Pt5Pd4Rh [P4/mmm] by DFT (r2SCAN) → magnetic moment per atom 0.4 μ_B/atom
VZrGe2 [Pnnm] by DFT (r2SCAN) (remark: the magnetic order is undecided) → magnetic moment per atom 0.1 μ_B/atom
GaFe [Cmcm] by vdW-DF2 (remark: not the ground state) → magnetic moment per atom 0.9 μ_B/atom
CaHfS3 (calcium hafnium sulfide) [Pnma] by r²SCAN+rVV10 → magnetic moment per atom 0.0 μ_B/atom